amorphous Hf55Si45 oxide by r2SCAN+rVV10 (remark: a learned potential made the glass) → density 5.913 g/cm³, Young's modulus 95.052 GPa, mean coordination of the cations 5.095, mean bond length 1.926 Å, formation energy -3.330 eV/atom
(ZrO2)0.529(La2O3)0.191(Nb2O5)0.169(Y2O3)0.11 glass by r2SCAN+rVV10 (remark: a learned potential made the glass) → density 5.55 g/cm³
Al9Ga2La3 (Immm) by r2SCAN → density 4.52 g/cm³, energy above competing phases 48 meV/atom, cohesive energy 3.98 eV/atom, states at Fermi level 0.27 per eV per atom
LuNiSi2 (Cmcm) by r2SCAN → density 7.79 g/cm³, energy above competing phases -36 meV/atom, states at Fermi level 0.31 per eV per atom